## GdMg8Ru (P4/mmm)
DFT-PBE results
magnetic moment: 7.07 μB/formula unit

## Y2V2AlSb (Amm2)
RPBE results
remark: not the ground state
magnetic moment: 3.83 μB/formula unit

## TiAgF6 (P-1)
mBEEF results
remark: other calculations of this phase find no net moment
magnetic moment: 1.00 μB/formula unit

## GeW2O6 (P4_2/mnm)
DFT-r2SCAN results
magnetic moment: 0.00 μB/formula unit

## MgFe2O4 (magnesium ferrite) (I-43d)
DFT-r2SCAN results
magnetic moment: 0.00 μB/formula unit

## rock salt lead(II) telluride (Fm-3m)
DFT-HSE06 results
magnetic moment: 0.00 μB/formula unit

## Zr2FeN (P6_3/mmc)
HSE12s results
magnetic moment: 1.32 μB/formula unit

## Cd8Zn3ReTe12 (P1)
r²SCAN+rVV10 results
magnetic moment: 0.00 μB/formula unit

## CaHg2O2 (C2/m)
DFT-r2SCAN results
magnetic moment: 0.00 μB/formula unit

## BiMoSbSe5 (Pbam)
r²SCAN+rVV10 results
magnetic moment: 0.00 μB/formula unit

## Li2HfTeO6 (R3)
DFT-r2SCAN results
magnetic moment: 0.00 μB/formula unit

## Pb2NiMoO6 (Fm-3m)
PBE+U results
remark: other calculations of this phase find no net moment
magnetic moment: 2.0 μB/formula unit

## CaPdUSe3 (P2_1/m)
DFT-r2SCAN results
magnetic moment: 2.36 μB/formula unit

## NdCuOTe (P4/nmm)
DFT-r2SCAN results
remark: 4f moments left out
magnetic moment: 0.00 μB/formula unit

## CrV5F24 (P-1)
PBE0 results
remark: the magnetic order is undecided
magnetic moment: 1.00 μB/formula unit

## Sr8P5F (I-4)
r²SCAN+rVV10 results
magnetic moment: 0.00 μB/formula unit

## AgCdAlTe3 (C2221)
r²SCAN+rVV10 results
magnetic moment: 0.00 μB/formula unit

## LaY5Mg6 (Cmmm)
DFT-r2SCAN results
magnetic moment: 0.17 μB/formula unit

## V3Co2NiSi3 (P3m1)
DFT (LDA) results
magnetic moment: 0.00 μB/formula unit

## AuInCr4Te8 (F-43m)
HSEsol results
remark: another spin order may be lower
magnetic moment: 11.94 μB/formula unit

## MnAl7Ru8O32 (P-1)
DFT-r2SCAN results
remark: the magnetic order is undecided
magnetic moment: 0.00 μB/formula unit

## GdScO3 (gadolinium scandium oxide) (P-3m1)
DFT-PBE results
remark: another spin order may be lower
magnetic moment: 7.0 μB/formula unit

## CsCu6P2 (P4/mmm)
DFT-r2SCAN results
magnetic moment: 0.00 μB/formula unit

## BiMgVO5 (P2_1/c)
r²SCAN+U results
magnetic moment: 0.00 μB/formula unit

## Ga3Br5 (Cm)
r²SCAN+rVV10 results
magnetic moment: 0.00 μB/formula unit

## L12 Ni3Pd
WC results
magnetic moment: 2.43 μB/formula unit

## MgMnSe2 (P2221)
DFT-r2SCAN results
magnetic moment: 0.00 μB/formula unit

## L21 CuAuZn2
DFT-PBE results
magnetic moment: 0.00 μB/formula unit

## low-temperature Co3Sn2
DFT-r2SCAN results
remark: the magnetic order is undecided
magnetic moment: 4.18 μB/formula unit

## UFeGa5 (P4/mmm)
PBEsol+SOC results
magnetic moment: 0.01 μB/formula unit

## CdIn4As4Te (I-4)
r²SCAN+rVV10 results
magnetic moment: 0.00 μB/formula unit

## Fe2Co3Ni3 (R-3m)
WC results
remark: another spin order may be lower
magnetic moment: 12.10 μB/formula unit